Computed values

Compound	Space group	Functional	Result
Li2CaNpBr8	#2	r²SCAN+rVV10 shifted to the HSE06 gap	refractive index at long wavelengths 1.83; electronic permittivity 3.36; refractive index at 589 nm 1.89; birefringence at long wavelengths 0.065; birefringence at 589 nm 0.083; Abbe number 19
NdCrTeO6	#163	r²SCAN+U	bulk modulus 154 GPa
Hf2ZrRh	#123	LDA	density of states within about 0.2 eV of the Fermi level 0.951 states/eV per atom; mean Fermi velocity 3.476 10⁵ m/s
Zr7Pd16Ga8Po	#225	PBEsol	net moment 0.00 μB/atom
TaCoCuAl	P4mm	MACE-MPA-0 (machine-learned potential)	elastic constant C44 98.25 GPa; Poisson's ratio (Hill average) 0.308; longitudinal speed of sound in a polycrystal 5.291 km/s; transverse speed of sound in a polycrystal 2.785 km/s; elastic Debye temperature 390.3 K
C4H10Cl2GaN	#14	r²SCAN+rVV10	mean Bader charge (N) -1.29 e; mean Bader charge (H) 0.06 e; mean Bader charge (Ga) 1.66 e; mean Bader charge (C) 0.07 e; mean Bader charge (Cl) -0.61 e
ThCr2Si2-type BaRh2As2	-	r²SCAN	mean Bader basin volume (Ba) 26.5 Å³; mean Bader basin volume (Rh) 18.2 Å³; mean Bader basin volume (As) 22.0 Å³
C6Al2Cl10N2Te4	P-1	rVV10	lowest optical phonon at the zone centre (negative if imaginary) 18.33 cm⁻¹